First-principles data

* rhombohedral molybdenum disulfide, S_{i} diffusion, path: the easiest: HSE06 on a learned potential's paths migration barrier 0.12 eV
* zinc-blende aluminum arsenide (F-43m), Co_{i} diffusion, +1 charge state, unpaired electrons: 2: r2SCAN migration barrier (in all three dimensions) 0.80 eV
* bixbyite indium oxide, diffusion of In-site Ti via In vacancies, -2 charge state: HSE06 (remark: The lowest form's or the saddle's largest moves, in the smaller cell and then in HSE06, add up to over 0.8 Å, so HSE06's value is less sure; r2SCAN's value in the smaller cell, where this and the later corrections are taken, differs from the larger cell's by 0.25 eV; this method missed its lab check) migration barrier (in all three dimensions) 2.57 eV
* zinc-blende gallium phosphide (F-43m), N_{i} diffusion, -1 charge state: r2SCAN migration barrier (in all three dimensions) 1.92 eV
* zinc-blende boron nitride, Zr_{i} diffusion, +4 charge state: HSE06 (remark: In r2SCAN a form with the displaced host atom further from the guest, or the host further rearranged, lies up to 0.6 eV below the lowest compact form; this method missed its lab check) migration barrier (in all three dimensions) 3.87 eV
* MoRu3 (P-6m2), Ru migration by the vacancy mechanism, path: the easiest: r²SCAN on a learned potential's paths migration barrier 1.82 eV
* zinc-blende ZnS, Ti_{i} diffusion, +1 charge state, unpaired electrons: 3: RPA+ on HSE06's orbitals (remark: If the spin changes on the way, to 1 unpaired electrons, the barrier in r2SCAN could be as low as 1.22 eV; If the spin changes on the way, to 1 unpaired electrons, the barrier in HSE06 could be as low as 1.34 eV; this method missed its lab check) migration barrier (in all three dimensions) 1.53 eV
* Hg2CdS3 (Cc), Cd migration by the interstitial mechanism, charge: 2, path: the easiest: r²SCAN+rVV10 on a learned potential's paths migration barrier 0.34 eV
* zinc-blende ZnSe, Ge_{i} diffusion, +2 charge state: HSE06 (remark: this method missed its lab check) migration barrier (in all three dimensions) 0.86 eV
* fluorite-type nickel disilicide (Fm-3m), diffusion of Ni-site Pt via Ni vacancies: r2SCAN (remark: In r2SCAN the search met a form with two or more host atoms on other elements' sites, 3.0 eV under the path's top; The r2SCAN search in 96 sites also met a path whose top is at only about 2.9 eV) migration barrier (in all three dimensions) 3.92 eV, top of the highest hop in which the guest moves 3.92 eV
* wurtzite gallium nitride, Pd_{i} diffusion, +2 charge state, unpaired electrons: 2: RPA+ on HSE06's orbitals (remark: If the spin changes on the way, to 0 unpaired electrons, the barrier in r2SCAN could be as low as 0.41 eV; If the spin changes on the way, to 0 unpaired electrons, the barrier in HSE06 could be as low as 0.44 eV; this method missed its lab check) migration barrier (within the (0 0 1) plane) 0.72 eV
* zircon-type hafnium silicate (I41/amd), C_{i} diffusion, +4 charge state: HSE06 migration barrier (along [0 0 1]) 2.06 eV